Simulation summary

| Formula | Space group | Case | Theory | me* (HSE06, lightest direction) [m0] | Largest principal electron effective mass (HSE06) [m0] | Assured electron density-of-states effective mass (HSE06) [m0] | Electron complexity factor (HSE06) | Assured n-type complexity factor calculated with the HSE06 hybrid functional | Minimum same-k energy spacing from the lowest conduction band to the next near the conduction band minimum in HSE06 [eV] |
|---|---|---|---|---|---|---|---|---|---|
| SbTeI | C2/m | carriers: electrons | HSE | 0.17 | 1.69 | 0.57 | 2.6 | 2.6 | 0.87 |